Simulation summary

Ca₃MgO₄ [Cmmm, #65], absolute temperature 300 K
functional: DFT (r2SCAN)
median free path of the heat carriers: 35 nm
median group velocity of heat-carrying phonons: 4.8 km/s
median phonon scattering time for heat-carrying modes: 6.3 ps

Sr2Ag(BO3)2 [C2/m], at 300 K
functional: DFT (r2SCAN)
median free path of the heat carriers: 9.7 nm
median group velocity of heat-carrying phonons: 2.4 km/s
median phonon scattering time for heat-carrying modes: 3.7 ps

SrGaSbO [P6₃mc, #186], absolute temperature 300 K
functional: DFT (r2SCAN)
median free path of the heat carriers: 32 nm
median group velocity of heat-carrying phonons: 2.0 km/s
median phonon scattering time for heat-carrying modes: 16 ps

clinoenstatite (MgSiO3) [P21/c], at 300 K
functional: DFT (r2SCAN)
median free path of the heat carriers: 38 nm
median group velocity of heat-carrying phonons: 4.6 km/s
median phonon scattering time for heat-carrying modes: 7.9 ps

CuNiFe₄O₈ [C2/m, #12], absolute temperature 300 K
functional: r2SCAN+U
median free path of the heat carriers: 120 nm
median group velocity of heat-carrying phonons: 3.7 km/s
median phonon scattering time for heat-carrying modes: 29 ps

CsCl-type CsBr [Pm-3m], at 300 K
functional: r2SCAN+rVV10
median free path of the heat carriers: 10 nm
median group velocity of heat-carrying phonons: 1.5 km/s
median phonon scattering time for heat-carrying modes: 7.4 ps

Cu2ZnF8 [P21/c], at 300 K
functional: DFT (r2SCAN)
median free path of the heat carriers: 12 nm
median group velocity of heat-carrying phonons: 2.1 km/s
median phonon scattering time for heat-carrying modes: 5.7 ps

La₄SiO₈ [Pnma, #62], absolute temperature 300 K
functional: DFT (r2SCAN)
median free path of the heat carriers: 13 nm
median group velocity of heat-carrying phonons: 2.3 km/s
median phonon scattering time for heat-carrying modes: 4.9 ps

BaPdPtO₆ [P312, #149], absolute temperature 600 K
functional: DFT (r2SCAN)
median free path of the heat carriers: 7.5 nm
median group velocity of heat-carrying phonons: 2.3 km/s
median phonon scattering time for heat-carrying modes: 3.7 ps

MgAs₂ [I4₁22, #98], absolute temperature 600 K
functional: DFT (r2SCAN)
median free path of the heat carriers: 30 nm
median group velocity of heat-carrying phonons: 2.1 km/s
median phonon scattering time for heat-carrying modes: 13 ps

GaSiPS [P3m1], at 600 K
functional: r2SCAN+rVV10
median free path of the heat carriers: 66 nm
median group velocity of heat-carrying phonons: 3.2 km/s
median phonon scattering time for heat-carrying modes: 22 ps

BaZnTiSe₄ [P4/nbm, #125], absolute temperature 600 K
functional: r2SCAN+rVV10
median free path of the heat carriers: 9.2 nm
median group velocity of heat-carrying phonons: 1.7 km/s
median phonon scattering time for heat-carrying modes: 5.5 ps

Ba3Mg2Sb4 [C2/m], at 300 K
functional: r2SCAN+rVV10
median free path of the heat carriers: 19 nm
median group velocity of heat-carrying phonons: 1.6 km/s
median phonon scattering time for heat-carrying modes: 13 ps

Cs₅Nb₂S₄Cl₉ [Immm, #71], absolute temperature 300 K
functional: r2SCAN+rVV10
median free path of the heat carriers: 16 nm
median group velocity of heat-carrying phonons: 1.5 km/s
median phonon scattering time for heat-carrying modes: 10 ps

Ba₃CaRu₂O₉ [P-3m1, #164], absolute temperature 600 K
functional: DFT (r2SCAN)
median free path of the heat carriers: 13 nm
median group velocity of heat-carrying phonons: 2.8 km/s
median phonon scattering time for heat-carrying modes: 4.2 ps

Ba₄Sb₂O [I4mm, #107], absolute temperature 300 K
functional: r2SCAN+rVV10
median free path of the heat carriers: 21 nm
median group velocity of heat-carrying phonons: 1.8 km/s
median phonon scattering time for heat-carrying modes: 9.7 ps

Ba5TeS4 [C2/m], at 300 K
functional: r2SCAN+rVV10
median free path of the heat carriers: 51 nm
median group velocity of heat-carrying phonons: 1.9 km/s
median phonon scattering time for heat-carrying modes: 23 ps

Zn₂MnS₃ [Cc, #9], absolute temperature 300 K
functional: DFT (r2SCAN)
median free path of the heat carriers: 270 nm
median group velocity of heat-carrying phonons: 2.7 km/s
median phonon scattering time for heat-carrying modes: 91 ps

CaSc₂Te₄ [P2/m, #10], absolute temperature 600 K
functional: r2SCAN+rVV10
median free path of the heat carriers: 12 nm
median group velocity of heat-carrying phonons: 1.7 km/s
median phonon scattering time for heat-carrying modes: 7.9 ps

MgMnO(PO4) [Cc], at 300 K
functional: r2SCAN+U
median free path of the heat carriers: 15 nm
median group velocity of heat-carrying phonons: 3.4 km/s
median phonon scattering time for heat-carrying modes: 3.7 ps

Cd2Sn2As3P [C2], at 600 K
functional: r2SCAN+rVV10
median free path of the heat carriers: 100 nm
median group velocity of heat-carrying phonons: 2.2 km/s
median phonon scattering time for heat-carrying modes: 46 ps

beta-VO(PO4) [Pnma], at 600 K
functional: DFT (r2SCAN)
median free path of the heat carriers: 5.1 nm
median group velocity of heat-carrying phonons: 3.0 km/s
median phonon scattering time for heat-carrying modes: 2.0 ps

MgCdTeSe [Cc], at 300 K
functional: r2SCAN+rVV10
median free path of the heat carriers: 120 nm
median group velocity of heat-carrying phonons: 1.8 km/s
median phonon scattering time for heat-carrying modes: 61 ps

NiB₄O₇ [Cmcm, #63], absolute temperature 600 K
functional: r2SCAN+U
median free path of the heat carriers: 42 nm
median group velocity of heat-carrying phonons: 5.4 km/s
median phonon scattering time for heat-carrying modes: 7.0 ps